{"compound": "ScCuIn2", "space_group": "No. 139", "method": "r2SCAN", "mean Bader basin volume V_Bader of Sc [Å^3]": 12.1, "mean Bader basin volume V_Bader of Cu [Å^3]": 17.1, "mean Bader basin volume V_Bader of In [Å^3]": 24.2}
{"compound": "RuIrF6", "space_group": "No. 148", "method": "r2SCAN", "E_hull [meV/atom]": 20, "crystal binding energy relative to isolated atoms [eV/atom]": 4.03, "theoretical density [g/cc]": 6.94, "formation energy E_f calculated with spin–orbit coupling (SOC) [eV/atom]": -1.714}
{"compound": "Sr4Mg4SnSb3", "space_group": "No. 6", "method": "LDA", "N(E) within ~0.4 eV of EF [states/eV per atom]": 0.436}
{"compound": "Cs2Ag2TiTe4", "space_group": "No. 21", "method": "r2SCAN+rVV10", "theoretical density [g/cc]": 5.46, "decomposition energy ΔEd (compound minus competing phases) [meV/atom]": -51, "crystal binding energy relative to isolated atoms [eV/atom]": 3.40}
{"compound": "YCuAuGe2", "space_group": "No. 119", "method": "r2SCAN", "unscreened plasma energy of the conduction electrons [eV]": 4.55, "lowest unscreened intraband plasma energy over electric-field directions [eV]": 4.13, "lowest plasmon energy [eV]": 15.36, "onset of interband transitions [eV]": 0.39, "plasmonic figure of merit −ε′/ε″ at 633 nm": 0.08, "total solar absorptance of an opaque surface [%]": 44}
{"compound": "Au2Al", "space_group": "No. 141", "system": "(001) slab, t_film = 22.8 Å", "method": "LDA", "remark": "doubtful: it includes the strain energy of another functional's geometry", "surface energy σ [J/m²]": 0.8}
{"compound": "BaAsS3", "space_group": "No. 33", "method": "r2SCAN+rVV10", "volume [Å³/atom]": 26}
{"compound": "LaInTe2", "space_group": "No. 160", "method": "r2SCAN", "formation energy per atom [eV/atom]": -1.2}
{"compound": "FrAg3S2", "space_group": "No. 164", "method": "r2SCAN", "B0 [GPa]": 13}
{"compound": "Ba3Pd4Zn2", "space_group": "C2/m", "method": "r2SCAN", "mean Bader basin volume V_Bader of Ba [Å^3]": 27.9, "mean Bader basin volume V_Bader of Pd [Å^3]": 27.8, "mean Bader basin volume V_Bader of Zn [Å^3]": 18.9}
{"compound": "Ca3In2Si3O12", "space_group": "Ia-3d", "system": "Li on Ca's site", "method": "HSE06", "remark": "further charges may be stable", "charge-state transition level (0/−) referenced to the VBM [eV]": 1.04, "charge-state transition level (0/−) under the CBM [eV]": 4.63}
{"compound": "RbMnPaN3", "space_group": "P21/m", "method": "r2SCAN", "minimum manganese–nitrogen bond distance d_min [Å]": 1.91, "minimum protactinium–nitrogen bond distance d_min [Å]": 2.25, "minimum rubidium–nitrogen bond distance d_min [Å]": 3.08}